| formula | symmetry | theory | remark | result |
|---|---|---|---|---|
| HgAg2SiOTe3 | #8 | r²SCAN | - | unit cell volume 453.3 Å³; number of formula units Z 2; volume per atom 28.33 Å³ |
| Li2H | #164 | DFT-LDA | doubtful | volume of the unit cell 32.20 Å³; number of atoms in the cell 3 |
| Cu3Ba4Ge20 clathrate | - | B3LYP | - | unit cell volume 1303 Å³; number of formula units Z 2 |
| Mo2Sb3 | #167 | GGA-PBEsol | - | volume of the conventional unit cell (hexagonal axes, 30 atoms) 669.6 Å³ |
| InAgCa | #139 | GGA-PBEsol | - | volume of the unit cell (Z = 4) 304.2 Å³ |
| Cu2Sb-type dimanganese antimonide | - | vdW-DF3-opt2 | - | volume of the unit cell (Z = 2) 95.46 Å³; volume per atom 15.91 Å³ |
| 15R-SiC | R3m | SevenNet-0 (machine-learned potential) | - | volume of the conventional unit cell (hexagonal axes, Z = 15) 319.1 Å³ |
| W5Mo3 | #229 | GGA-PBEsol | - | conventional cell volume (16 atoms) 248.9 Å³; volume per atom 15.56 Å³ |